We ran r2SCAN on ScNiCoIn in F-43m and found that its density of electronic states g(E) within roughly 0.2 eV on either side of the Fermi level is 0.343 states/eV per atom, its average band velocity magnitude at EF is 5.405 10⁵ m/s, its spin polarization P close to the Fermi level is 42.13 % and its largest local spin magnetic moment μ_spin is 1.398 μB.

We ran r2SCAN on Zr2PdAl6 in No. 164 and found that its optical dielectric constant (real part, 633 nm) is 0.89 and its imaginary part of the dielectric function at 633 nm is 24.

When Ga4AsP3 in P-43m is calculated with r2SCAN, the mass density is 4.449 g/cc, the mean nearest-neighbor separation is 2.377 Å, the lattice parameter a is 5.504 Å, the avg. distance from P to its 4 NNs is 2.370 Å and the avg. distance from As to its 4 NNs is 2.423 Å.

When ZnNiGeO4 in P4122 is calculated with HSE06, the theoretical band gap is 3.6 eV.

We ran r²SCAN with HSE06 band edges on F_O in CaBi2O4 in No. 15 (site 8f at 0.1 0.06 0.28, in the growth that favours it most) and found that its formation energy at the VBM for charge state +1 is -1.90 eV and its formation energy at the VBM for charge state -1 is 4.77 eV.

We ran r2SCAN on AsOF in No. 9 and found that its powder SHG coefficient is 0.95 pm/V, its d_max for E(2ω) ∥ E(ω) is 1.87 pm/V and its Miller's rule coefficient Δ is 0.126 pm/V.

When V_Pb in PbTi2O6 in No. 12 (in equilibrium with the phases into which the crystal would decompose) is calculated with r²SCAN with HSE06 band edges (remark: further charges may be stable), the formation energy at the VBM for charge state -2 is 7.48 eV and the formation energy at the VBM for charge state -4 is 10.63 eV.

When Se_B in YBO2Se in No. 36 (in the growth that favours it most) is calculated with r²SCAN with HSE06 band edges, the formation energy at the VBM for charge state +1 is 3.98 eV, the formation energy at the VBM for charge state 0 is 4.04 eV, the formation energy at the VBM for charge state -1 is 5.32 eV, the formation energy at the VBM for charge state -2 is 8.13 eV and the formation energy at the VBM for charge state -3 is 9.97 eV.

When IrZn2Ge in No. 194 is calculated with r2SCAN, the 11 component of the elastic stiffness tensor in Voigt notation is 277 GPa, the 12 component of the elastic stiffness tensor in Voigt notation is 186 GPa, the 13 component of the elastic stiffness tensor in Voigt notation is 55.5 GPa, the 33 component of the elastic stiffness tensor in Voigt notation is 257 GPa and the 44 component of the elastic stiffness tensor in Voigt notation is 46.1 GPa.

When YCu11Si in No. 12 is calculated with r2SCAN, the ratio of absorption cross-section to particle volume for a small sphere suspended in water at wavelengths of 400 to 700 nm is 19 μm²/μm³ and the ratio of absorption cross-section to particle volume for a small sphere suspended in water at wavelengths of 700 to 1350 nm is 3.1 μm²/μm³.

We ran PBEsol on CaPt3Ga4 in No. 123 and found that its softest optical mode frequency at q = 0 (negative if unstable) is 58.54 cm^-1, its phonon-limited basal-plane resistivity at 300 K is 15.30 uOhm cm, its phonon contribution to the c-axis resistivity at 300 K is 21.89 uOhm cm, its λep is 0.550 and its mean free path of electrons at 300 K is 6.888 nm.

We ran r2SCAN on GdMg2 in No. 227 (remark: metallic, and in good metals electrons carry most of the heat) and found that its K/G is 1.81, its longitudinal speed of sound is 4.14 km/s, its transverse sound velocity is 2.34 km/s, its mean sound speed is 2.60 km/s, its T_Debye is 260 K and its amorphous limit of the lattice thermal conductivity is 0.55 W/m·K.

When a-As–Se–S (28 at.% As, 21 at.% Se and 51 at.% S) is calculated with r²SCAN with HSE06's shift (remark: a learned potential made the glass), the refractive index n at λ = 1550 nm is 2.445.

When CaZrCu2 in No. 123 is calculated with r2SCAN, the ratio of absorption cross-section to particle volume for a small sphere suspended in water at wavelengths of 400 to 700 nm is 23 μm²/μm³ and the ratio of absorption cross-section to particle volume for a small sphere suspended in water at wavelengths of 700 to 1350 nm is 8.1 μm²/μm³.

We ran r2SCAN on AgInW2O8 in No. 15 (at 300 K) and found that its median speed of heat-carrying phonons along the lowest-κ direction is 1.6 km/s and its median τ of heat-carrying phonons along the direction of lowest κ is 12 ps.

When Y4Zr3O12 in No. 2 is calculated with r2SCAN, the energy offset between the first and second valence bands is 0.01 eV.